Calculations on Ta3NbAs4 (space group C2) with r2SCAN meta-GGA yield a volume of the conventional unit cell of 278.4 Å³, a number of formula units Z of 2 and a volume per atom of 17.40 Å³.

With SCAN+rVV10, we obtain for NbSn2PtTe4Se4 (space group P2/m) a volume of the conventional unit cell (12 atoms) of 328.6 Å³.

With DFT (PBEsol), we obtain for fcc Ir a unit cell volume of 56.19 Å³ and a number of atoms in the cell of 4.

Calculations on SrCu2SnSe4 (space group I-4) with r2SCAN meta-GGA yield a conventional cell volume of 432.6 Å³, a number of atoms in the cell of 16 and a volume per atom of 27.04 Å³.

Calculations on ZnIn2GeO6 (space group P-6m2) with MACE-MPA-0 (machine-learned potential) yield a unit cell volume (Z = 1) of 125.0 Å³.

Calculations on In3GaAs2Sb2 (space group C2/m) with PET-OMat-S (machine-learned potential) yield a unit-cell volume of 401.0 Å³ and a number of formula units Z of 2.

Calculations on Co3Ir (space group Pmm2) with DFT (PBEsol) yield a volume of the unit cell (Z = 1) of 45.89 Å³.

With r2SCAN meta-GGA, we obtain for K2MnAsF (space group P4/nmm) a volume of the unit cell of 235.0 Å³ and a number of atoms in the cell of 10.

With r2SCAN meta-GGA, we obtain for ZrTa3V8 (space group P3m1) a unit cell volume (Z = 1) of 183.2 Å³.

Calculations on rock-salt InN (space group Fm-3m) with DFT (PBEsol) yield a unit cell volume (8 atoms) of 99.93 Å³.

Calculations on wolframite-type MnMoO4 (space group P2/c) with r2SCAN meta-GGA yield a cell volume V (Z = 2) of 134.0 Å³.

With r2SCAN meta-GGA, we obtain for CsNb3O7 (space group Pnma) a cell volume (44 atoms) of 707.1 Å³.

Calculations on Ti2Fe3S4 (space group Cm) with SOGGA yield a cell volume of 247.7 Å³, a number of atoms in the cell of 18 and a volume per atom of 13.76 Å³.

Calculations on BaCuIn3 (space group Pm-3m) with AM05 yield a unit-cell volume of 135.8 Å³ and a number of formula units Z of 1.

With MACE-MPA-0 (machine-learned potential), we obtain for PtAg3 (space group C2/m) a volume of the unit cell of 137.2 Å³ and a number of formula units Z of 2.

With PET-OMat-S (machine-learned potential), we obtain for Li2SnO3 (space group Cmmm) a unit cell volume (Z = 2) of 129.0 Å³.

With r2SCAN+rVV10, we obtain for Cu2MgSiSeS3 (space group Cm) a volume of the unit cell (Z = 2) of 306.4 Å³.

With MACE-MPA-0 (machine-learned potential), we obtain for BaRuV2O8 (space group P-3m1) a volume of the unit cell (12 atoms) of 197.5 Å³ and a volume per atom of 16.46 Å³.

With r2SCAN meta-GGA, we obtain for Cd4Zn11CrSe16 (space group I222) a cell volume V (Z = 2) of 1552 Å³ and a volume per atom of 24.25 Å³.

Calculations on BaCd2Ge2 (space group I4/mmm) with r2SCAN meta-GGA yield a cell volume V (Z = 2) of 251.3 Å³.

With r2SCAN meta-GGA, we obtain for Mg4ZnO5 (space group Immm) a unit cell volume of 186.9 Å³ and a number of formula units Z of 2.

With PET-OMAD-S (machine-learned potential), we obtain for Y3In5N8 (space group Cmm2) a cell volume V of 422.8 Å³ and a number of atoms in the cell of 32.

Calculations on TiNb4Tc5 (space group P4/mmm) with r2SCAN meta-GGA yield a unit cell volume (Z = 1) of 157.7 Å³.

With r2SCAN+rVV10, we obtain for LiYTeSe (space group R3m) a unit-cell volume (hexagonal axes, Z = 3) of 306.7 Å³.

Calculations on bcc In with BLYP yield a cell volume of 62.90 Å³ and a number of atoms in the cell of 2.

Calculations on ScLaAl2Si2 (space group P-3m1) with DFT (PBEsol) yield a cell volume V (6 atoms) of 118.4 Å³ and a volume per atom of 19.74 Å³.

With DFT (PBEsol), we obtain for Mg4ScZn5 (space group P4/mmm) a cell volume V of 173.2 Å³, a number of atoms in the cell of 10 and a volume per atom of 17.32 Å³.

Calculations on AgTaO3 (space group R-3c) with HSE06 hybrid DFT yield a unit-cell volume (hexagonal axes, 30 atoms) of 364.6 Å³ and a volume per atom of 12.15 Å³.

Calculations on La2Ir3PdSi4 (space group P-4m2) with DFT (PBEsol) yield a unit cell volume of 174.7 Å³, a number of formula units Z of 1 and a volume per atom of 17.47 Å³.

With HISS, we obtain for ZrTi4VN6 (space group R3) a unit cell volume (hexagonal axes) of 343.5 Å³ and a number of atoms in the cell of 36.

With DFT (PBEsol), we obtain for Li3TaSe2Te2 (space group Cmm2) a unit-cell volume of 513.4 Å³ and a number of atoms in the cell of 16.

With optB88-vdW, we obtain for CdI2-type HfSe2 a volume of the conventional unit cell of 76.90 Å³ and a number of formula units Z of 1.